Computed values

1. corundum-type Ti2O3 (R-3c): PBEsol magnetic moment per formula unit 0.00 μB
2. YAgCs2Cl6 (Fm-3m): PBEsol net magnetic moment 0.00 μB/formula unit
3. Ta5Ti3Ca6N14 (P-3m1): r²SCAN magnetic moment 0.00 μB per formula unit
4. ThTe3 (Cmcm): r2SCAN+D4 magnetic moment 0.00 μB/formula unit
5. HfAsSe (Immm): r2SCAN+D4 magnetic moment 0.00 μB per formula unit
6. rock-salt LuS: r2SCAN+rVV10 total spin moment 0.00 μB per formula unit
7. B2AsP (I-42d): HSE06 magnetic moment 0.00 μB/formula unit
8. In8MnSi7O28 (Cm): B3LYP (remark: the magnetic order is undecided) magnetic moment 3.00 μB/formula unit
9. InFe6O8 (Fm-3m): r²SCAN (remark: another spin order may be lower) net magnetic moment per formula unit 22.99 μB
10. SmRh6InB2 (Fm-3m): r²SCAN (remark: 4f moments left out; the magnetic order is undecided) total magnetic moment 1.04 μB/formula unit
11. Os2SrO6 (Pmma): r²SCAN net magnetic moment 0.00 μB/formula unit
12. AlErO3 (Pnma): r²SCAN (remark: 4f moments left out) net magnetic moment per formula unit 0.00 μB